Simulation summary

- RbHg₂F in #63: r2SCAN+rVV10 shifted to the HSE06 gap theoretical onset above band gap 1.35 eV, onset of direct absorption at 10 per μm 2.26 eV, direct absorption at 589 nm 8.5 per μm, efficiency of an ideal solar cell 0.5 μm thick by direct absorption 4.0 %
- RhPSe in #31: r2SCAN shifted to the HSE06 gap theoretical onset above band gap 1.06 eV, onset of direct absorption at 10 per μm 2.01 eV, direct absorption at 589 nm 24 per μm, efficiency of an ideal solar cell 0.5 μm thick by direct absorption 6.2 %
- CsAgPu₂S₄ in #63: r2SCAN+rVV10 shifted to the HSE06 gap theoretical onset above band gap 0.32 eV, onset of direct absorption at 10 per μm 1.98 eV, direct absorption at 589 nm 12 per μm, efficiency of an ideal solar cell 0.5 μm thick by direct absorption 22.6 %
- Rb₂IrCl₂F₄ in #12: r2SCAN shifted to the HSE06 gap theoretical onset above band gap 0.06 eV, onset of direct absorption at 10 per μm 5.63 eV, direct absorption at 589 nm 0.00 per μm, efficiency of an ideal solar cell 0.5 μm thick by direct absorption 5.9 %
- Au2HfTe3 in C2/m: r2SCAN+rVV10 shifted to the HSE06 gap theoretical onset above band gap 0.30 eV, onset of direct absorption at 10 per μm 1.55 eV, direct absorption at 589 nm 31 per μm, efficiency of an ideal solar cell 0.5 μm thick by direct absorption 22.5 %
- LaGaOSe₂ in #29: r2SCAN shifted to the HSE06 gap theoretical onset above band gap 0.40 eV, onset of direct absorption at 10 per μm 3.72 eV, direct absorption at 589 nm 0.00 per μm, efficiency of an ideal solar cell 0.5 μm thick by direct absorption 4.2 %
- Li₁₀AuN₃ in #187: r2SCAN shifted to the HSE06 gap theoretical onset above band gap 0.27 eV, onset of direct absorption at 10 per μm 1.43 eV, direct absorption at 589 nm 21 per μm, efficiency of an ideal solar cell 0.5 μm thick by direct absorption 22.5 %
- Nb3Se5Cl7 in P21/m: r2SCAN+rVV10 shifted to the HSE06 gap theoretical onset above band gap 0.44 eV, onset of direct absorption at 10 per μm 3.14 eV, direct absorption at 589 nm 0.015 per μm, efficiency of an ideal solar cell 0.5 μm thick by direct absorption 10.8 %
- Ba₂CaIn₂P₄ in #12: r2SCAN+rVV10 shifted to the HSE06 gap theoretical onset above band gap 0.29 eV, onset of direct absorption at 10 per μm 2.32 eV, direct absorption at 589 nm 7.1 per μm, efficiency of an ideal solar cell 0.5 μm thick by direct absorption 24.4 %
- ScSb₃Te₆ in #166: r2SCAN+rVV10 shifted to the HSE06 gap theoretical onset above band gap 0.32 eV, onset of direct absorption at 10 per μm 1.48 eV, direct absorption at 589 nm 62 per μm, efficiency of an ideal solar cell 0.5 μm thick by direct absorption 24.2 %
- Ca₂PtH₄ in #59: r2SCAN shifted to the HSE06 gap theoretical onset above band gap 0.27 eV, onset of direct absorption at 10 per μm 2.13 eV, direct absorption at 589 nm 8.5 per μm, efficiency of an ideal solar cell 0.5 μm thick by direct absorption 21.5 %
- Ba₃Sn₂ in #96: r2SCAN shifted to the HSE06 gap theoretical onset above band gap 0.17 eV, onset of direct absorption at 10 per μm 0.98 eV, direct absorption at 589 nm 47 per μm, efficiency of an ideal solar cell 0.5 μm thick by direct absorption 22.4 %
- LiPuCl₅ in #15: r2SCAN+rVV10 shifted to the HSE06 gap theoretical onset above band gap 0.07 eV, onset of direct absorption at 10 per μm 3.56 eV, direct absorption at 589 nm 0.00 per μm, efficiency of an ideal solar cell 0.5 μm thick by direct absorption 8.4 %
- La₃NdO₄Se₃ in #38: r2SCAN shifted to the HSE06 gap (remark: 4f levels left out) theoretical onset above band gap 0.06 eV, onset of direct absorption at 10 per μm 2.42 eV, direct absorption at 589 nm 0.00 per μm, efficiency of an ideal solar cell 0.5 μm thick by direct absorption 15.3 %
- Li₂Y₂PaS₆ in #12: r2SCAN shifted to the HSE06 gap theoretical onset above band gap 0.07 eV, onset of direct absorption at 10 per μm 4.49 eV, direct absorption at 589 nm 8.3 per μm, efficiency of an ideal solar cell 0.5 μm thick by direct absorption 23.6 %
- Cs₃La₂PuS₆ in #12: r2SCAN+rVV10 shifted to the HSE06 gap theoretical onset above band gap 0.54 eV, onset of direct absorption at 10 per μm 4.39 eV, direct absorption at 589 nm 0.00 per μm, efficiency of an ideal solar cell 0.5 μm thick by direct absorption 4.7 %